Calculated properties

W2CoSn (space group I4/mmm) was studied in r2SCAN, where its highest magnetic moment on any atom equals 1.59 μB, its saturation magnetization equals 0.35 T, its unsigned degree of spin polarisation at EF equals 23 % and its energy gain of the FM state over the most stable alternative spin configuration equals 5 meV per magnetic atom.

SrLa2MnO6 (space group P21/m, #11) was studied in HSE06, where its highest magnetic moment on any atom equals 2.62 μB, its saturation magnetization equals 0.00 T and its energy gain of the FM state over the most stable alternative spin configuration equals -23 meV per magnetic atom.

Within r²SCAN+U, Ni34Tc3O40 (space group I4/mmm, #139) is found to have a highest magnetic moment on any atom of 1.74 μB, a saturation magnetization of 0.14 T and an energy gain of the FM state over the most stable alternative spin configuration of -93 meV per magnetic atom.

NASICON-type Ti2(PO4)3 was studied in HSE06, where its highest magnetic moment on any atom equals 0.10 μB and its saturation magnetization equals 0.05 T.